First-principles data

[HSE] H4Pb2CuO4Br2 (P4mm) (remark: another spin order may be lower): magnetic moment = 1.00 μB/formula unit
[DFT-LDA] Ca3Mg4Si4 (Immm): magnetic moment = 0.00 μB/formula unit
[r²SCAN] Co6BeP4 (P-6m2, #187): magnetic moment = 2.55 μB/formula unit
[r²SCAN] FeRh5Ga2 (I4/mmm, #139): magnetic moment = 4.62 μB/formula unit